Simulation summary

When orthorhombic Co5Sc6 (Immm, #71) is calculated with DFT (r2SCAN), the average QTAIM charge of Sc is 1.37 e and the average QTAIM charge of Co is -1.64 e.
We ran HSE12s on a sheet of CdBr2 (P63mc) (2 layers) and found that its computed band-gap energy is 4.45 eV. When bulk CdBr2 (R-3m) is measured, the band gap is 4.5 eV.
When orthorhombic Cu5Pt6Rh (Immm, #71) is calculated with DFT (r2SCAN), the DOS at E_F is 0.89 per eV per atom.
We ran r2SCAN+U+rVV10 on orthorhombic VOCl (Pmmn, #59) and found that its energy above the ground-state hull is 0.0 meV atom⁻¹ and its calculated density is 3.46 g/cc. When it is measured, the density is 3.44 g/cm³ (FeOCl type, 293 K, pycnometry).
When tetragonal Pt2Si is calculated with vdW-DF-cx, the formation enthalpy is -0.65 eV/atom. Experiment gives it a formation enthalpy of -213 kJ/mol (298 K).
We ran HSE06+D3(BJ) on NbSe2H (R3m) and found that its isotropic shear modulus μ (Hill approximation) is 49.68 GPa, its VRH Young's modulus is 120.5 GPa, its C11 is 236.3 GPa, its C12 is 62.94 GPa, its C13 is 15.78 GPa and its C33 is 76.65 GPa.
We ran r2SCAN shifted to the HSE06 gap on triclinic K2AsHF6 (P1, #1) and found that its long-wavelength refractive index is 1.43, its optical dielectric constant is 2.04, its refractive index at 589 nm is 1.44, its long-wavelength Δn is 0.059, its Δn(589 nm) is 0.063 and its ν_d is 55.
When cubic Co7Mn (Fm-3m, #225) (+2% (001) biaxial strain, out-of-plane dimension fixed) is calculated with MEAM (force field), the strain energy is 11.20 meV atom⁻¹ and the average of the two in-plane principal stresses (tension taken as positive) is 7.690 GPa.
We ran hybrid DFT (HSE06) on monoclinic SnK3As3 (Cm, #8) and found that its computed band gap including spin-orbit coupling is 0.00 eV.
We ran hybrid DFT (HSE06) on orthorhombic Cs3SbSe4 (Pnma, #62) and found that its computed min. direct gap is 2.55 eV, its computed band gap including spin-orbit coupling is 2.52 eV and its computed E_g^dir (with SOC) is 2.52 eV.
We ran DFT (r2SCAN) on trigonal Pt2Ni (P-3m1, #164) and found that its computed band-gap energy is 0.00 eV.
When rhombohedral WNb2Mg4O12 (R-3, #148) is calculated with hybrid DFT (HSE06), the computed min. direct gap is 4.56 eV and the computed band gap including spin-orbit coupling is 4.40 eV.
We ran r2SCAN + spin-orbit coupling on monoclinic TlAgS2O8 (C2/m, #12) and found that its valence-band spin splitting is 0.00 meV, its VB spin-splitting coefficient α is 0.00 eV Å, its conduction-band spin splitting is 0.00 meV and its conduction-band spin-splitting constant α is 0.00 eV Å.
When monoclinic ordered As2Te0.5S2.5 (Cm, #8) is calculated with r2SCAN+D4 (remark: doubtful: it includes the strain energy of another functional's geometry), the mixing energy relative to As2Te3 and As2S3 in the C2/m structure is 11.72 meV atom⁻¹.
When rhombohedral ZnB9N (R-3m, #166) is calculated with r2SCAN + spin-orbit coupling, the valence-band spin splitting is 0.00 meV, the VB spin-splitting coefficient α is 0.00 eV Å, the conduction-band spin splitting is 0.00 meV and the conduction-band spin-splitting constant α is 0.00 eV Å.
When tetragonal SnY8Sb5 (I-4, #82) is calculated with r2SCAN+rVV10, the n(Sb 5s) per atom summed over filled states is 1.5, the normalized first moment of the occupied Sb 5s projected density of states about E_F is -9.90 eV, the n(Sb 5p) per atom summed over filled states is 3.8 and the normalized first moment of the occupied Sb 5p projected density of states about E_F is -3.12 eV.
We ran r2SCAN + spin-orbit coupling on BaMgSi (Pnma) and found that its r2SCAN gap with SOC is 0.27 eV.
We ran r2SCAN+U on monoclinic VSnSrO5 (C2/c, #15) and found that its absolute local spin moment on V including SOC is 0.72 Bohr magnetons.
We ran r2SCAN+rVV10 on SbAs2 (C2/m) and found that its nearest-neighbour spacing d(As–As) is 2.44 Å and its nearest-neighbour Sb–As distance is 2.68 Å.
When PdPt2Te6 (P-31m) is calculated with r2SCAN+rVV10, the computed band gap including spin-orbit coupling is 0.00 eV.
When hexagonal MoW2Se2S4 (P-6m2, #187) is calculated with r2SCAN and r2SCAN+rVV10 (remark: signs depend on the cell's orientation), the EO coefficient r22 is 0.42 pm/V.
When monoclinic CuCrP2O8 (P21/m, #11) is calculated with r2SCAN+U, the mean on-site interatomic force constant (IFC) for Cu is 228 N/m, the mean on-site interatomic force constant (IFC) for Cr is 344 N/m, the mean on-site interatomic force constant (IFC) for P is 883 N/m and the mean on-site interatomic force constant (IFC) for O is 334 N/m.
We ran r2SCAN + spin-orbit coupling on electrons as charge carriers in tetragonal ordered Cd0.5Zn0.5GeAs2 (I-4, #82) (remark: The undoped crystal's own electrons and holes change the coefficient by 10 μV/K or more up to 10¹⁸ per cm³ at 600 K and up to 10¹⁸ at 900 K, and the second set's often at heavier doping and lower temperature too. Those values hang on the gap, and on giving electrons and holes the same relaxation time. r2SCAN usually makes a gap too narrow. HSE06 gives these bands a gap of 0.69 eV) and found that its maximum power factor divided by relaxation time at 300 K is 0.79 ×10¹⁰ W/(m K² s), its maximum power factor divided by relaxation time at 600 K is 5.3 ×10¹⁰ W/(m K² s) and its maximum power factor divided by relaxation time at 900 K is 16 ×10¹⁰ W/(m K² s).
When triclinic TcPbLi2Cl8 (P-1, #2) is calculated with r2SCAN+rVV10, the energy above the ground-state hull is 65 meV atom⁻¹, the cohesive energy E_c is 3.43 eV/atom, the calculated density is 3.45 g/cc and the formation enthalpy with spin-orbit coupling is -1.446 eV/atom.